Computed values

crystal	space group	functional	result
EuMgO₆SrW	F4̄3m, No. 216	DFT-r2SCAN	conventional cell volume 492.4 Å³; number of formula units Z 4; volume per atom 12.31 Å³
magnesium silicide	P6̄2m, No. 189	DFT-r2SCAN	cell volume (9 atoms) 175.1 Å³
MgTl2SiP4	I-42m	DFT-r2SCAN	unit cell volume (Z = 2) 384.0 Å³
Ca₂CrMoO₈	I4̄m2, No. 119	MACE-MPA-0 (machine-learned potential)	conventional cell volume (24 atoms) 358.5 Å³
S₂Se₂Sn₇Te₃	C2/m, No. 12	PET-OMAD-S (machine-learned potential)	volume of the unit cell 769.1 Å³; number of atoms in the cell 28
CdHg4STe4	Imm2	PBEsol+D3(BJ)	cell volume V (20 atoms) 643.2 Å³
CuF₄Sr	I4₁/a, No. 88	DFT-r2SCAN	unit cell volume 343.0 Å³; number of atoms in the cell 24
graphite (carbon)	P6₃/mmc, No. 194	rev-vdW-DF2	volume of the unit cell (4 atoms) 34.75 Å³
Ga₃P₂Sb	I4̄m2, No. 119	PET-MAD-S 1.6 (machine-learned potential)	conventional cell volume (Z = 2) 274.4 Å³
Mg5SeTe4	I-4	DFT-PBEsol	unit cell volume (20 atoms) 635.9 Å³
CrGe₄V₃Zr₄	C2/m, No. 12	r2SCAN+rVV10	unit cell volume (24 atoms) 397.3 Å³; volume per atom 16.55 Å³
sphalerite-type cadmium selenide	-	DFT-PBEsol	unit cell volume (Z = 4) 225.9 Å³
Heusler Co2MnSi	Fm-3m	BLYP	unit cell volume (Z = 4) 185.9 Å³; volume per atom 11.62 Å³
Ni₁₆Si₇W₆	Fm3̄m, No. 225	DFT-r2SCAN	volume of the conventional unit cell 1341 Å³; number of formula units Z 4
Zr2TaNb6Pb	P4/nmm	DFT-r2SCAN	unit cell volume (20 atoms) 398.0 Å³; volume per atom 19.90 Å³
Pd₂ScTi	P4/mmm, No. 123	DFT-r2SCAN	unit cell volume 67.60 Å³; number of atoms in the cell 4
Be₃Mg₂Se₄Te	Imm2, No. 44	DFT-HSE06	conventional cell volume (Z = 2) 430.4 Å³; volume per atom 21.52 Å³
Sc2HfN3	P-3m1	DFT-r2SCAN	unit cell volume (Z = 1) 68.52 Å³
Ga4S3	Pnnm	r2SCAN+rVV10	unit cell volume 574.0 Å³; number of atoms in the cell 28; volume per atom 20.50 Å³
delta-yttrium sulfide	P2₁/m, No. 11	DFT-r2SCAN	cell volume 717.6 Å³; number of formula units Z 6
HfN₄Nb₂Ru	P3m1, No. 156	DFT-HSE06	unit cell volume (8 atoms) 86.50 Å³
CsCu₃Se₅Tm₂	Cmcm, No. 63	DFT-r2SCAN	volume of the conventional unit cell (44 atoms) 1022 Å³
AgZn	I4₁/amd, No. 141	DFT-r2SCAN	unit cell volume (8 atoms) 124.8 Å³
D019 trititanium aluminide	-	PET-OMAD-S (machine-learned potential)	cell volume 129.0 Å³; number of formula units Z 2; volume per atom 16.13 Å³